First-principles data

When La3Ga5ZrO14 (space group P321) is calculated with r2SCAN shifted to the HSE06 gap, the direct-transition absorption onset at α = 1 × 10⁴ cm⁻¹ is 5.70 eV, the calculated onset energy in excess of the band gap E_g is 0.11 eV, the direct-transition absorption onset at α = 10 × 10⁴ cm⁻¹ is 6.26 eV, the absorption coefficient at 589 nm from direct transitions is 0.00 per μm and the photovoltaic efficiency limit of a 0.5 μm film from direct optical transitions is 0.0 %.
When BaMn3(PO4)3 (space group Imma, No. 74) is calculated with r2SCAN+U and HSE06, the maximum polar-mode LO frequency ω_LO is 1183 1/cm.
When the (001) surface of Cu2GaAlSe4 (space group I-42m, No. 121) (terminated by a half-occupied layer of Cu over 2 Se) is calculated with DFT (r2SCAN), the outward relaxation of surface Cu atoms relative to the slab center is -1.14 Å.
We ran Stillinger-Weber (force field) on Cd4HgTe5 (space group R3m) and found that its volume per atom is 33.9 Å3/atom.
When LuCuS2 (space group P3m1) is calculated with DFT (r2SCAN), the energy above the convex hull is 0.0 meV atom⁻¹, the crystal binding energy relative to isolated atoms is 5.09 eV atom⁻¹ and the D_calc is 6.49 g/cm3.
When Zr4SiC2 (space group Cmcm, No. 63) is calculated with DFT (r2SCAN), the density of electronic states at ε_F is 0.44 per eV per atom.
When YFeW2O8 (space group P-1, No. 2) (300 K) is calculated with r2SCAN+U, the frequency at 50% cumulative lattice thermal conductivity is 53 1/cm and the frequency at 90% cumulative lattice thermal conductivity is 260 1/cm.
When cuspidine (Ca4Si2O7F2) is calculated with DFT (r2SCAN), the d_NN(Si–O) is 1.61 Å, the d_NN(Ca–O) is 2.27 Å and the d_NN(Ca–F) is 2.30 Å.
We ran DFT (r2SCAN) on the (100) surface of Rh2B (space group Pnma) (ending in B over Rh) and found that its electron work function is 5.08 eV.
When Ca2Au3As (space group Fmmm, No. 69) is calculated with DFT (r2SCAN), the intensity reflection coefficient at 450 nm is 44 %, the intensity reflection coefficient at 550 nm is 52 %, the intensity reflection coefficient at 633 nm is 53 % and the intensity reflection coefficient at 650 nm is 55 %.
We ran r2SCAN with spin–orbit coupling on CB electrons in KCuThS3 (space group Cmcm, No. 63) and found that its (PF/τ)_max (300 K) is 4.5 ×10¹⁰ W/(m K² s), its (PF/τ)_max (600 K) is 11 ×10¹⁰ W/(m K² s) and its (PF/τ)_max (900 K) is 17 ×10¹⁰ W/(m K² s).
When Ce2Ni5B4 (space group C2/m, No. 12) is calculated with DFT (r2SCAN), the mean atoms-in-molecules (AIM) basin volume for Ce is 18.7 Å³, the mean atoms-in-molecules (AIM) basin volume for Ni is 12.5 Å³ and the mean atoms-in-molecules (AIM) basin volume for B is 8.5 Å³.
We ran DFT (r2SCAN) on Bi2CuIrO8 (space group Cmmm) and found that its incompressibility is 146 GPa.
When an Al monovacancy in Al2Te5 (space group C2/m, No. 12) is calculated with r2SCAN+rVV10 with HSE06 band edges (remark: further charges may be stable), the number of unpaired electrons per defect of charge +1 is 0.00, the number of unpaired electrons per defect of charge -2 is 1 and the number of unpaired electrons per defect of charge -3 is 0.00.
We ran DFT (r2SCAN) on AuTa2S4 (space group Imm2, No. 44) and found that its position of the reflectivity dip is 510 nm and its reflectivity at the dip wavelength is 25 %.
We ran DFT (r2SCAN) on Ca2Ag2F7 (space group C2/m, No. 12) and found that its electric field gradient (EFG) V_zz at silver nuclei is -4.04 ×10²¹ V/m², its quadrupole asymmetry parameter for silver is 0.51, its electric field gradient (EFG) V_zz at calcium nuclei is -2.36 ×10²¹ V/m², its quadrupole asymmetry parameter for calcium is 0.28, its magnitude of e²qQ/h at the Ca site is 2.32 MHz and its maximum calcium nuclear quadrupole resonance (NQR) frequency is 0.494 MHz.
When orpiment (As2S3) is calculated with hybrid DFT (HSE06) (remark: it relaxed far from the starting structure), the calculated minimum direct band gap is 3.22 eV. When As2S3 (phase not stated) is measured, the smallest direct gap is 2.9 eV (single crystal, optical absorption and reflectivity).
When LiGeF5 (space group C2/c, No. 15) is calculated with DFT (r2SCAN), the energy above the convex hull is 0.0 meV atom⁻¹, the crystal binding energy relative to isolated atoms is 4.23 eV atom⁻¹ and the D_calc is 3.39 g/cm3.
When Na2BaAl4Si4O16 (space group Iba2, No. 45) is calculated with DFT (r2SCAN), the magnitude of e²qQ/h at the Ba site is 34.6 MHz and the maximum barium nuclear quadrupole resonance (NQR) frequency is 17.4 MHz.
We ran r2SCAN+rVV10 with HSE06 band edges on the Nb3Pt(110)/cubic ZnS(110) contact (remark: this method failed a lab check: a barrier's change between two metals on one substrate) and found that its Schottky barrier to the conduction band is 1.39 eV and its Schottky barrier to the valence band is 2.01 eV.
We ran GLLB-SC on Ba2CdN2 (space group I4/mmm) (remark: doubtful) and found that its harmonic average of the effective mass of holes over crystal directions is 0.901 m₀.
We ran DFT (r2SCAN) on the (100) surface of Li5NBr2 (space group Immm) (ending in Li5NBr2 over Li5NBr2, from the bulk band edges) and found that its surface electron affinity is 1.57 eV.
When BaTi2F11 (space group Ima2, No. 46) is calculated with DFT (r2SCAN), the E_f is -3.48 eV atom⁻¹.
We ran r2SCAN+rVV10 on SrAg2SiTe4 (space group I-42m, No. 121) and found that its D_calc is 5.78 g/cm3, its crystal binding energy relative to isolated atoms is 3.43 eV atom⁻¹ and its DOS at E_F is 0.009 per eV per atom.
When Na4TbY3S8 (space group R-3m, No. 166) is calculated with DFT (r2SCAN), the average electron effective mass is 0.57 m₀.
We ran DFT (r2SCAN) on Ca2BiScO6 (space group P21/c, No. 14) and found that its effective mass of holes at 11° to the c-axis is 2.3 m₀, its m_h* along b is 4.0 m₀ and its hole mass 11° off the bc-plane normal is 6.0 m₀.
We ran r2SCAN+rVV10 on CaAl2Te4 (space group P4/nbm, No. 125) and found that its energy above the convex hull is 7 meV atom⁻¹, its crystal binding energy relative to isolated atoms is 3.74 eV atom⁻¹, its D_calc is 4.59 g/cm3 and its formation enthalpy with spin-orbit coupling is -0.909 eV atom⁻¹.
We ran r2SCAN+rVV10 on Ta–Sc–O glass (20.6 at.% Ta, 11.1 at.% Sc and 68.3 at.% O) (remark: a learned potential made the glass) and found that its harmonic heat capacity at 500 K is 0.413 J/(g K) and its harmonic heat capacity at 600 K is 0.428 J/(g K).
We ran DFT (PBEsol) on TaVIr2 (space group I-4m2) and found that its incompressibility is 298 GPa.
We ran hybrid DFT (HSE06) on LiBaPaTe3 (space group P21/m) and found that its calculated band gap E_g is 0.00 eV.
We ran DFT (r2SCAN) on NdCu2In (space group Fm-3m, No. 225) and found that its shear modulus is 34.3 GPa, its Young modulus is 91.0 GPa, its Poisson ratio is 0.33, its D_calc is 8.40 g/cm3, its bulk modulus B is 87.1 GPa and its A^U is 0.05.
When CaSO4 (space group P213) is calculated with DFT (r2SCAN), the D_calc is 2.34 g/cm3 and the crystal binding energy relative to isolated atoms is 5.00 eV atom⁻¹. Experiment gives CaSO4 (Cmcm) a cohesive energy of 2887.8 kJ/mol (298.15 K, enthalpy of atomisation at 298 K). Experiment gives CaSO4 (anhydrite, Cmcm) a density of 2.9 g/cm³ (specific gravity).